CuAu-ordered CuAlSe2 was studied in rMS-RPBEl, where its conventional cell volume equals 87.83 Å³ and its number of formula units Z equals 1. CoNi2 [I4/mmm] was studied in EAM (force field), where its conventional cell volume (6 atoms) equals 70.77 Å³. Within r²SCAN+rVV10, Rb2Cl13 [P-1] is found to have a cell volume V (15 atoms) of 453.6 Å³ and a volume per atom of 30.24 Å³. Within r²SCAN+rVV10, β-NaFeO2 is found to have a volume of the unit cell (Z = 4) of 212.5 Å³. tetragonal BaWO4 was studied in DFT (PBEsol), where its unit-cell volume (24 atoms) equals 394.7 Å³. BaCa3Te4 [P4/mmm] was studied in DFT (PBEsol), where its cell volume equals 273.7 Å³, its number of formula units Z equals 1 and its volume per atom equals 34.21 Å³. Within DFT (PBEsol), CdSc2In [C2/m] is found to have a unit-cell volume (8 atoms) of 171.0 Å³. Within HSE06+D3, Li2HfCl6 [R-3] is found to have a cell volume V (hexagonal axes, Z = 3) of 621.7 Å³ and a volume per atom of 23.03 Å³. Within MACE-MPA-0+D3(BJ) (machine-learned potential), BaPbHf2O6 [P4/mmm] is found to have a volume of the conventional unit cell (Z = 1) of 144.0 Å³. Zr2TiN3 [I4/mmm] was studied in r2SCAN meta-GGA, where its unit cell volume (12 atoms) equals 136.1 Å³ and its volume per atom equals 11.34 Å³. laffittite (AgHgAsS3) was studied in PET-OMAD-S (machine-learned potential), where its cell volume V (24 atoms) equals 516.0 Å³ and its volume per atom equals 21.50 Å³. Within r2SCAN meta-GGA, KNbO3 [Amm2] is found to have a unit cell volume of 130.2 Å³ and a number of atoms in the cell of 10.